First-principles data

formula  space group  system  functional  remark  result
Cr3O8  C2/m  -  r2SCAN+U+rVV10  has imaginary modes  min. phonon freq. (imag. as negative) -24 cm-1; phonon cutoff frequency 1085 cm-1; highest zone-center longitudinal optical phonon frequency 1082 cm-1
Zr<sub>0.975</sub>Si<sub>0.025</sub>O<sub>2</sub>  P2<sub>1</sub>/c, No. 14  randomly substituted solid solution  HSE  -  calculated electronic band gap E<sub>g</sub> with SOC included 5.25 eV; calculated minimum direct energy gap 5.32 eV
zirconium ruthenium sulfide ZrRuS  F-43m, No. 216  -  AM05  -  near-Fermi-level density of states (DOS, window half-width ≈ 0.2 eV) 0.090 states/eV per atom
Sn<sub>3</sub>SiO<sub>8</sub>  Immm, No. 71  -  r²SCAN  -  bulk modulus K 221 GPa
SiB4Se4  I-4  -  HSEsol  -  calculated minimum direct energy gap 2.88 eV; calculated electronic band gap E<sub>g</sub> with SOC included 1.85 eV; D<sub>calc</sub> 4.77 g/cm3; energy relative to competing phases 227 meV atom⁻¹
ruthenium silicide RuSi<sub>2</sub>  Cmce, No. 64  -  r²SCAN  -  a-axis hole mass m<sub>h</sub>,a 0.17 m₀; m*<sub>h</sub>,∥c 0.22 m₀; hole eff. mass (b direction) 0.22 m₀
SbSe  C2/m  sheet, 2 layers  r2SCAN+D3(BJ)  -  energy of cleavage 0.39 J m-2
amorphous Sb48Te29Se23  -  -  r2SCAN+rVV10  a learned potential made the glass; this method failed its lab check; its conductivities tend to be low  diffuson thermal conductivity (Allen-Feldman) at room temperature 0.172 W/(m·K); α(300 K) 0.141 mm²/s
Sr<sub>2</sub>GeSe<sub>3</sub>  C2/c, No. 15  -  r2SCAN+rVV10 shifted to the HSE06 gap  -  long-wavelength refractive index 2.61; optical dielectric constant 6.80; refractive index at 589 nm 2.86; static electronic birefringence 0.137; Δn at 589 nm 0.165; Abbe number V<sub>d</sub> 7.4
Tb contact to InP(100)  -  -  r2SCAN with HSE06 band edges  this method failed a lab check: a barrier's change between two contacts on one III–V crystal; this method failed a lab check: a barrier's change between two nitrides or other such compounds on Si or Ge; 4f levels left out  n-type barrier height -0.03 eV; p-type barrier height 1.36 eV
Ba<sub>4</sub>Zn<sub>2</sub>N<sub>2</sub>AsP  Pm, No. 6  -  PBEsol+D3(BJ)  doubtful: it includes the strain energy of another functional's geometry  formation enthalpy -0.94 eV/atom
magnesium cadmium sulfide MgCdS<sub>2</sub>  R3m, No. 160  under uniaxial strain of +1% in the [0001] direction  B1WC  -  calculated direct gap E<sub>g</sub>,dir 2.820 eV
C<sub>6</sub>H<sub>12</sub>N<sub>2</sub>PdS<sub>4</sub>  P-1, No. 2  pressure: 1.5 GPa  r2SCAN+rVV10  -  reciprocal of the direction-averaged inverse hole effective mass 2.400 m₀
PdCd<sub>2</sub>Ga intermetallic  P6<sub>3</sub>/mmc, No. 194  -  r²SCAN  -  average Bader charge of Pd -0.78 e; average Bader charge of Cd 0.26 e; average Bader charge of Ga 0.26 e
Na<sub>3</sub>SbO<sub>3</sub>  I-43m, No. 217  antisite Na on the Sb sublattice  r2SCAN with HSE06 band edges  further charges may be stable  luminescence band width at room temperature for capture of a hole by the defect with charge -2 0.44 eV
strontium carbonate  R3m, No. 160  under uniaxial strain of +2% in the [1-100] direction, other dimensions fixed  MACE-MPA-0 (machine-learned potential)  -  wavenumber of the lowest-lying optical phonon at the Brillouin zone centre (negative if imaginary) 29.75 cm-1
Ag<sub>2</sub>CdSiTe<sub>2</sub>Se<sub>2</sub>  C2, No. 5  Al on the Si site, in the growth regime where the defect forms most readily  r2SCAN+rVV10 with HSE06 band edges  -  defect formation energy at the valence band maximum (q = 0) 0.84 eV; defect formation energy at the valence band maximum (q = -1) 0.94 eV
Tb<sub>3</sub>Fe<sub>5</sub>O<sub>12</sub> garnet  -  -  revPBE+D3  -  formation enthalpy -2.13 eV/atom
IrP<sub>2</sub>O<sub>7</sub>  P-1, No. 2  temperature: 600 K  r²SCAN  -  phonon frequency below which 50% of the heat is carried 59 cm-1; phonon frequency below which 90% of the heat is carried 180 cm-1
Ta<sub>2</sub>NbRu intermetallic  P4/mmm, No. 123  -  r²SCAN  -  Drude plasma frequency 5.45 eV; root-mean-square Fermi velocity 6.98 ×10⁵ m/s; ρλ 12.3 ×10⁻¹⁶ Ω m²; min. plasma freq. 4.51 eV; ω<sub>p</sub>,max 5.87 eV; ρλ product along the best axis 10.7 ×10⁻¹⁶ Ω m²
tantalum molybdenum sulfide TaMo<sub>2</sub>S<sub>4</sub>  C2/m, No. 12  -  PBEsol+SOC  -  near-Fermi-level density of states (DOS, window half-width ≈ 0.2 eV) 0.375 states/eV per atom
HfZrAg<sub>3</sub> intermetallic  P4/nmm, No. 129  -  r²SCAN  -  magnitude of the Zr spin magnetic moment with spin-orbit coupling 0.32 μ_B
WCo5Ir2B2  C2/m  -  r²SCAN  -  bulk modulus K 267 GPa
barium manganese antimonide BaMnSb<sub>2</sub>  I4/mmm, No. 139  (101) slab, half a layer of Sb termination above Sb and Mn  r2SCAN+rVV10  -  vacuum work function 3.99 eV